1. TiNi2Al (Fm-3m): PBEsol+DMFT electronic heat capacity coefficient γ 10.232 mJ/(mol K²) [measured: Sommerfeld coefficient 13.368 mJ/(mol K²) (Heusler)]
2. ZrTiPd (P4/nmm), -1.6% biaxial strain in the (001) plane: PBEsol+DMFT electronic heat capacity coefficient γ 9.924 mJ/(mol K²)
3. In2CuGa3O6 (C2/m), +3% biaxial strain in the (001) plane: PBEsol+DMFT electronic heat capacity coefficient γ 9.23 mJ/(mol K²)
4. Ba2Mn2FeCoP4 (C222): PBEsol+DMFT electronic heat capacity coefficient γ 23.24 mJ/(mol K²)
5. W3TiC2Ge2 (P3m1): PBEsol+DMFT electronic heat capacity coefficient γ 6.888 mJ/(mol K²)
6. Ni7Sn (P-6m2), -3.6% (0001) biaxial strain: PBEsol+DMFT electronic heat capacity coefficient γ 82.96 mJ/(mol K²)
7. PtNi7B4 (Cmm2): PBEsol+DMFT electronic heat capacity coefficient γ 22.20 mJ/(mol K²)
8. Co4Ga3Ge (P4/mmm): PBEsol+DMFT electronic heat capacity coefficient γ 31.800 mJ/(mol K²)
9. Ru2CoPt4Ti (P4/mmm): PBEsol+DMFT (remark: not the ground state) electronic heat capacity coefficient γ 50.696 mJ/(mol K²)
10. MgRh4Al3 (Cmmm), +0.5% (001) biaxial strain: PBEsol+DMFT electronic heat capacity coefficient γ 3.392 mJ/(mol K²)
11. Ir2CoNi (I-4m2): PBEsol+DMFT electronic heat capacity coefficient γ 14.092 mJ/(mol K²)
12. Co5SbTe2 (I4/mmm): PBEsol+DMFT electronic heat capacity coefficient γ 97.20 mJ/(mol K²)
13. TiMnPdCd (Pmmm), -0.75% (010) biaxial strain: PBEsol+DMFT electronic heat capacity coefficient γ 45.12 mJ/(mol K²)
14. ScRhCu2 (I4/mmm): PBEsol+DMFT electronic heat capacity coefficient γ 2.792 mJ/(mol K²)
15. TiCu2Al (Pm-3m): PBEsol+DMFT electronic heat capacity coefficient γ 17.756 mJ/(mol K²)
16. MnFe2Ni (P4/mmm): PBEsol+DMFT electronic heat capacity coefficient γ 40.20 mJ/(mol K²)
17. Zn2SbTi3O8 (R-3m), +1% (10-10) biaxial strain: PBEsol+DMFT electronic heat capacity coefficient γ 21.80 mJ/(mol K²)
18. Co2CuAl2(110) (I4/mmm), film thickness 6.0 Å: PBEsol+DMFT electronic heat capacity coefficient γ 42.875 mJ/(mol K²)
19. Au5NiAs (P4/mmm): PBEsol+DMFT electronic heat capacity coefficient γ 15.365 mJ/(mol K²)
20. Sc3Ru2Co(010) (Cmmm), film thickness 6.6 Å: PBEsol+DMFT electronic heat capacity coefficient γ 29.172 mJ/(mol K²)
21. Fe2InN (P6_3/mmc): PBEsol+DMFT electronic heat capacity coefficient γ 17.136 mJ/(mol K²)
22. Co2Pt4Ni3 (C2/m): PBEsol+DMFT electronic heat capacity coefficient γ 177.03 mJ/(mol K²)
23. Ti2Au3 (Cmcm): PBEsol+DMFT electronic heat capacity coefficient γ 41.080 mJ/(mol K²)
24. CrFe5Al4 (P4/mmm), uniaxial strain ε = +2.25% along [001]: PBEsol+DMFT electronic heat capacity coefficient γ 47.82 mJ/(mol K²)
25. Fe2CuAl3 (P4/mmm), uniaxial strain ε = -1.5% along [110]: PBEsol+DMFT electronic heat capacity coefficient γ 18.180 mJ/(mol K²)
26. HfZrTi2As2 (I4mm), at 2.5 GPa: PBEsol+DMFT electronic heat capacity coefficient γ 7.962 mJ/(mol K²)
27. ScHfCoZn (P4mm): PBEsol+DMFT electronic heat capacity coefficient γ 10.188 mJ/(mol K²)
28. TaVMo2Mn2Ge2 (P-4m2), m/n superlattice, m = 1, n = 1: PBEsol+DMFT electronic heat capacity coefficient γ 41.024 mJ/(mol K²)
29. LaFeSn2 (Cmcm): PBEsol+DMFT electronic heat capacity coefficient γ 62.84 mJ/(mol K²)
30. Nb4CuAl (I422): PBEsol+DMFT electronic heat capacity coefficient γ 15.168 mJ/(mol K²)
31. V2CrPd (Ama2): PBEsol+DMFT electronic heat capacity coefficient γ 29.572 mJ/(mol K²)
32. ScNiP(010) (Pnma), film thickness 3.7 Å: PBEsol+DMFT electronic heat capacity coefficient γ 5.865 mJ/(mol K²)